compound; symmetry; theory; remark; magnetic moment per formula unit [μB]
Mg₂Si (magnesium silicide); Fm3̄m; r²SCAN0; -; 0.00
AgTmS₂; R3̄m; LDA (VWN); another spin order may be lower; 1.80